Crystal	Functional	Remark	Index of refraction at 633 nm
amorphous Si<sub>78</sub>C<sub>13</sub>N<sub>9</sub> (density 2.483 g/cm³)	r2SCAN with HSE06's shift	a learned potential made the glass; this method failed a lab check: refractive index	3.764